compound	space group	theory	spin magnetisation [T]
Mn2Ni4Zn3	P-3m1, trigonal	r2SCAN with spin–orbit coupling	0.99
Mn7AuN2	P4/mmm, tetragonal	r2SCAN with spin–orbit coupling	1.54